At the r²SCAN level, Mn₂Ga₃ (P4/m, #83) shows a conventional cell volume of 144.2 Å³, a number of formula units Z of 2 and a volume per atom of 14.42 Å³.
According to MACE-MPA-0 (machine-learned potential), ScGaO3 (R3c) has a conventional cell volume (hexagonal axes, 30 atoms) of 328.6 Å³.